First-principles data

r2SCAN meta-GGA run on Zn4PS2Br in Pmn21 finished: unit cell volume (16 atoms) = 341.6 Å³, volume per atom = 21.35 Å³
r2SCAN meta-GGA run on LaAu5 in P6/mmm finished: cell volume V = 126.6 Å³, number of atoms in the cell = 6
PET-OMat-S (machine-learned potential) run on InZnNi6 in P-6m2 finished: volume of the conventional unit cell (8 atoms) = 97.84 Å³
r2SCAN meta-GGA run on Al2GaCuO5 in C2/m finished: volume of the conventional unit cell (36 atoms) = 364.7 Å³
r²SCAN+U run on FeSrO4 in Pnma finished: unit-cell volume (24 atoms) = 327.8 Å³, volume per atom = 13.66 Å³
r2SCAN meta-GGA run on PtRhGe in Pnma finished: volume of the unit cell (Z = 4) = 175.0 Å³
DFT-LDA run on Mg24Sr5Si18 in Cmmm finished: unit cell volume (Z = 2) = 2013 Å³, volume per atom = 21.41 Å³
DFT (PBE) run on NiFe in Pm-3m finished: unit cell volume = 23.18 Å³, number of atoms in the cell = 2
MACE-MPA-0+D3(BJ) (machine-learned potential) run on Janus SnSSe in P3m1 finished: volume of the unit cell (3 atoms) = 71.98 Å³
rev-vdW-DF2 run on Sb4NBr in P3m1 finished: volume of the conventional unit cell (12 atoms) = 301.3 Å³
r2SCAN meta-GGA run on PtCoMnGe in F-43m finished: cell volume (16 atoms) = 219.7 Å³, volume per atom = 13.73 Å³
DFT (PBE) run on Nb2TaHf3C6 in P-3m1 finished: cell volume = 142.3 Å³, number of atoms in the cell = 12